First-principles data

| Formula | Space group | Functional | Result |
|---|---|---|---|
| Mo₂SiGe | Pmmm, orthorhombic | DFT-PBEsol | volume of the unit cell 58.67 Å³; number of atoms in the cell 4 |
| TiAlO₃ | R-3, rhombohedral | DFT-PBEsol | unit-cell volume (hexagonal axes, 30 atoms) 284.8 Å³ |
| La2ZnRhO6 | P21/c | DFT-PBEsol | unit cell volume (20 atoms) 244.8 Å³; volume per atom 12.24 Å³ |
| rhombohedral perovskite CsGeCl₃ | - | r2SCAN+rVV10 | volume of the conventional unit cell (hexagonal axes) 461.6 Å³; number of atoms in the cell 15 |
| Ga₂Al₂AsN₃ | Fmm2, orthorhombic | PET-OMat-S (machine-learned potential) | unit cell volume 437.2 Å³; number of formula units Z 4 |
| HfZrCN | R3m, rhombohedral | DFT-PBEsol | volume of the unit cell (hexagonal axes, Z = 3) 144.7 Å³ |
| Mo₃Sb | Pm-3n, cubic | DFT-r2SCAN | cell volume V 132.0 Å³; number of atoms in the cell 8 |
| HfZrZn6 | I4mm | PET-OMat-S (machine-learned potential) | cell volume V 266.3 Å³; number of atoms in the cell 16; volume per atom 16.64 Å³ |